With MACE-MPA-0 (machine-learned potential), we obtain for stishovite (SiO2) (space group P42/mnm) a unit cell volume (6 atoms) of 48.73 Å³.

With r2SCAN meta-GGA, we obtain for Rb3CsAg2Bi2 (space group #6) a unit-cell volume of 327.8 Å³ and a number of atoms in the cell of 8.